DFT results

orthorhombic HfTi$_{3}$N [Pmn2$_{1}$], (100) slab, HfTiN-terminated, with 2 Ti beneath and, on the other side, terminated by 2 Ti, with HfTiN beneath / r²SCAN / mean specific surface energy: 2.44 J/m^2 / half the trace of the mean surface stress tensor (tensile positive): 2.1 N/m